DFT results

Q: What does G0W0@r2SCAN give for AuScS$_{2}$ in R$\bar{3}$m (start: r²SCAN)?
A: The least direct gap by G0W0 from r2SCAN is 3.35 eV and the excess of the least direct gap over the band gap by G0W0 from r2SCAN is 0.84 eV.